Computed values

HSE12+SOC run on CoMo₂ [#140] finished: unit cell volume (12 atoms) = 163.0 Å³